DFT results

1. K1 Pt2 Sb2 Th1 in P-3m1: r2SCAN+rVV10 Drude plasma energy ħΩ_p 3.24 eV, root-mean-square Fermi velocity 6.28 ×10⁵ m/s, ρ0 × λ 30.1 ×10⁻¹⁶ Ω m², ħω_p,min 0.45 eV, highest plasma frequency ωp in any direction 3.96 eV, electrical resistivity times electron mean free path (ρ·λ) for transport along the best axis 20.3 ×10⁻¹⁶ Ω m²
2. P-3m1 CaCd2Sb2(0001) on I4/mmm Ba2ZnN2(101): r2SCAN+rVV10 work of interfacial separation 1.10 J/m², shortest nearest-neighbor distance across the interface 2.20 Å, interface dipole 2.89 eV
3. Cd1 Ni1 Pd10 in C2/m: PBEsol+DMFT long-time d-shell moment in the paramagnet (maximum over sites) 0.862 Bohr magnetons, highest instantaneous on-site magnetic moment of the d electrons 1.049 Bohr magnetons
4. Mg3 Rh5 in Cmmm: r2SCAN g(EF) 0.97 per eV per atom
5. Al4 Pt1 Ru3 in R-3m: r2SCAN Ru 4d partial density of states at the Fermi level per eV per Ru atom 0.46, Pt 5d partial density of states at the Fermi level per eV per Pt atom 0.083, Al 3p partial density of states at the Fermi level per eV per Al atom 0.12
6. chalcopyrite BeSnAs2 in I-42d: PBEsol, with HSE06's band energies product of the hole mobility and the 3/2 power of the relative DOS effective mass 120 cm²/Vs, basal-plane hole mobility (tetragonal, trigonal or hexagonal crystal) 810 cm²/Vs
7. Cs1 K1 Na2 Te2 in P4mm: r2SCAN+rVV10 electron effective mass m* 0.26 mₑ
8. In1 Sc1 Te3 in Cmc2_1, start: r²SCAN: GW (G0W0 from r2SCAN) calculated band gap Eg 1.63 eV